r2SCAN+U shifted to the HSE06 gap gives NbVO4 [C2/c, monoclinic] a calculated absorption threshold measured from the band-gap energy of 0.14 eV, an optical absorption edge at 10 μm⁻¹ (direct transitions only) of 2.67 eV, a direct contribution to the absorption coefficient at 589 nm of 0.00 per μm and a η_max of an ideal 0.5 μm thick solar cell (direct transitions only) of 15.0 %.

r2SCAN with HSE06 band edges gives N substituting for Se (N_Se) in CaGa2Se4 (calcium selenogallate) [Fddd, orthorhombic] (Wyck. 32h, x/a = 0.0, y/b = 0.09, z/c = 0.25) (remark: further charges may be stable) a trap level E_t − E_v (0/-1) of 0.72 eV and a trap depth E_c − E_t (0/-1) of 2.31 eV.

r2SCAN+rVV10 predicts that melt-quenched amorphous B0.505C0.084N0.411:H (5 at.% H, density 3.013 g/cm³) (remark: a learned potential made the glass; the glass is under strong stress) has an average Z*(B) of 1.89 e, an average Z*(C) of -0.92 e, an average Z*(H) of 0.11 e and an average Z*(N) of -2.13 e.

r2SCAN+rVV10 gives C16H26FeSe2Si2 [P-1, triclinic] a NN C–H separation of 1.08 angstrom, a first-neighbor distance r(C–C) of 1.43 angstrom, a NN Si–C separation of 1.86 angstrom, a NN C–Se separation of 1.91 angstrom and a NN Fe–C separation of 2.02 angstrom.